DFT-r2SCAN predicts that Nb₁₂PtAu₃ [No. 47] has a distance to the convex hull of 9 meV atom⁻¹, a cohesion energy of 6.03 eV per atom, a N(EF) of 1.46 per eV per atom, a bare electronic specific heat coefficient γ of 55.2 mJ/(mol K²), a D_calc of 11.18 g/cc and a spin-orbit-corrected formation energy per atom of -0.239 eV per atom.